Calculated properties

NiCuAl (#216)
functional: EAM (force field)
unit cell volume: 187.4 Å³
number of formula units Z: 4
volume per atom: 15.61 Å³